1. a-Ge0.46Se0.54: r2SCAN with HSE06's shift (remark: a learned potential made the glass; this method failed a lab check: Tauc gap, between like materials) computed Tauc bandgap E_g 0.988 eV
2. a-Ge0.2Si0.31Te0.49: r2SCAN with HSE06's shift (remark: a learned potential made the glass; this method failed a lab check: Tauc gap, between like materials) computed Tauc bandgap E_g 0.891 eV
3. amorphous Sb59S29Te12: r2SCAN with HSE06's shift (remark: a learned potential made the glass; this method failed a lab check: Tauc gap, between like materials) computed Tauc bandgap E_g 0.501 eV
4. amorphous silicon zirconium oxynitride (Zr/(Si+Zr) = 0.17, N/(N+O) = 0.16): r2SCAN with HSE06's shift (remark: a learned potential made the glass) computed Tauc bandgap E_g 4.491 eV, RI at 633 nm 1.676
5. a-Nb0.18Te0.82O2.09: r2SCAN with HSE06's shift (remark: a learned potential made the glass) computed Tauc bandgap E_g 3.527 eV, RI at 633 nm 2.206
6. amorphous Si79Ca21 oxide: r2SCAN with HSE06's shift (remark: a learned potential made the glass) computed Tauc bandgap E_g 6.977 eV, RI at 633 nm 1.531
7. a-Ge0.29As0.26Te0.15Se0.3: r2SCAN with HSE06's shift (remark: a learned potential made the glass; this method failed a lab check: Tauc gap, between like materials) computed Tauc bandgap E_g 0.904 eV
8. amorphous hafnium zirconium oxynitride (Zr/(Hf+Zr) = 0.09, N/(N+O) = 0.47): r2SCAN with HSE06's shift (remark: a learned potential made the glass) computed Tauc bandgap E_g 3.377 eV, RI at 633 nm 2.460
9. amorphous Si42Al30B28 oxynitride with 15% N: r2SCAN with HSE06's shift (remark: a learned potential made the glass) computed Tauc bandgap E_g 6.00 eV, RI at 633 nm 1.570
10. amorphous silicon calcium yttrium oxynitride (Ca/(Si+Ca+Y) = 0.26, Y/(Si+Ca+Y) = 0.05, N/(N+O) = 0.64): r2SCAN with HSE06's shift (remark: a learned potential made the glass) computed Tauc bandgap E_g 4.675 eV, RI at 633 nm 1.902
11. a-Hf0.81Ti0.19O2: r2SCAN with HSE06's shift (remark: a learned potential made the glass) computed Tauc bandgap E_g 4.489 eV, RI at 633 nm 2.154
12. a-Ti0.59Si0.29Hf0.12O2: r2SCAN with HSE06's shift (remark: a learned potential made the glass) computed Tauc bandgap E_g 4.316 eV, RI at 633 nm 2.059
13. amorphous silicon aluminum zirconium oxynitride (Al/(Si+Al+Zr) = 0.36, Zr/(Si+Al+Zr) = 0.16, N/(N+O) = 0.5): r2SCAN with HSE06's shift (remark: a learned potential made the glass) computed Tauc bandgap E_g 3.69 eV, RI at 633 nm 1.973
14. a-Ge0.33Se0.2S0.47: r2SCAN with HSE06's shift (remark: a learned potential made the glass; this method failed a lab check: Tauc gap, between like materials) computed Tauc bandgap E_g 2.090 eV
15. amorphous hafnium lanthanum oxynitride (La/(Hf+La) = 0.22, N/(N+O) = 0.44): r2SCAN with HSE06's shift (remark: a learned potential made the glass) computed Tauc bandgap E_g 3.379 eV, RI at 633 nm 2.385
16. a-Al0.5Y0.39Hf0.11O1.555: r2SCAN with HSE06's shift (remark: a learned potential made the glass) computed Tauc bandgap E_g 5.815 eV, RI at 633 nm 1.854
17. a-Hf0.67Y0.33O1.835: r2SCAN with HSE06's shift (remark: a learned potential made the glass) computed Tauc bandgap E_g 5.451 eV, RI at 633 nm 2.062
18. amorphous Al13Te87 oxide: r2SCAN with HSE06's shift (remark: a learned potential made the glass) computed Tauc bandgap E_g 3.498 eV, RI at 633 nm 2.135
19. amorphous Zr59Hf23La12Ti6 oxide: r2SCAN with HSE06's shift (remark: a learned potential made the glass) computed Tauc bandgap E_g 4.709 eV, RI at 633 nm 2.175
20. a-Bi0.63Nb0.25Al0.12O1.75: r2SCAN with HSE06's shift (remark: a learned potential made the glass) computed Tauc bandgap E_g 3.736 eV, RI at 633 nm 2.244
21. a-Ta0.55Ba0.45O1.825: r2SCAN with HSE06's shift (remark: a learned potential made the glass) computed Tauc bandgap E_g 5.24 eV, RI at 633 nm 1.910
22. a-Si0.7P0.16Ge0.14O2.08: r2SCAN with HSE06's shift (remark: a learned potential made the glass) computed Tauc bandgap E_g 6.116 eV, RI at 633 nm 1.501
23. a-Nb0.45Ta0.33Hf0.22O2.39: r2SCAN with HSE06's shift (remark: a learned potential made the glass) computed Tauc bandgap E_g 4.34 eV, RI at 633 nm 2.096
24. amorphous Zr61Ti39 oxide: r2SCAN with HSE06's shift (remark: a learned potential made the glass) computed Tauc bandgap E_g 4.299 eV, RI at 633 nm 2.279